{"formula": "potassium palladium bromide (K2PdBr4)", "sg": "P4/mmm", "case": "ε_[001] = +1%, uniaxial", "xc": "DFT (LDA)", "electron effective mass [electron masses]": 0.63}
{"formula": "Zn(ClO4)2", "sg": "P21/c", "xc": "r2SCAN+rVV10", "static dielectric constant": 6.2}
{"formula": "Ca2FeSbO6", "sg": "R3", "xc": "r2SCAN+U", "density [g/cm³]": 4.98, "energy above competing phases [meV/atom]": 23}
{"formula": "Lu3Pd2PtPb3 intermetallic", "sg": "P-62m", "xc": "DFT (r2SCAN)", "density [g/cm³]": 13.13, "energy above competing phases [meV/atom]": 35, "cohesive energy [eV/atom]": 4.69, "states at Fermi level [per eV per atom]": 0.37}
{"formula": "rock salt NbC", "sg": "Fm-3m", "case": "10 GPa", "xc": "DFT-PBE", "density of states within about 0.2 eV of the Fermi level [states/eV per atom]": 0.366, "mean Fermi velocity [10⁵ m/s]": 8.037, "Drude plasma energy (mean over directions) [eV]": 7.488, "resistivity times mean free path, ρλ (mean over directions) [10⁻¹⁶ Ω m²]": 7.123}
{"formula": "LiCdPS4", "sg": "I-4", "case": "same cell size and shape as LiZnPS4", "xc": "DFT-PBEsol", "mean distance to the nearest neighbour [Å]": 2.144, "mean distance from the Cd site to its 4 nearest neighbours [Å]": 2.482}
{"formula": "Cs3AlGe2O7", "sg": "C2/c", "xc": "r2SCAN+rVV10", "magnetic moment [μB per atom]": 0.00}
{"formula": "Mg(ClO4)2", "sg": "P-3", "xc": "DFT (r2SCAN)", "density [g/cm³]": 2.50, "energy above competing phases [meV/atom]": 81, "cohesive energy [eV/atom]": 2.99, "measured": "Mg(ClO4)2 (P21/c): density 2.6 g/cm³ (298 K)"}
{"formula": "LiSbS2", "sg": "C2/c", "xc": "DD-r2SCANH with spin-orbit coupling", "computed band gap [eV]": 1.00}
{"formula": "LiTl2O2F3", "sg": "R-3m", "xc": "r2SCAN+rVV10", "density [g/cm³]": 6.81, "energy above competing phases [meV/atom]": 247, "cohesive energy [eV/atom]": 3.48}
{"formula": "strontium beryllium chromium nitride (Sr2BeCrN4)", "sg": "Cmc21", "xc": "DFT (r2SCAN)", "volume [Å³ per atom]": 13.4}
{"formula": "hexagonal diamond Si", "xc": "DFT-PBEsol", "bulk modulus [GPa]": 94, "measured": "Si (Fd-3m): bulk modulus 98.8 GPa (300 K)"}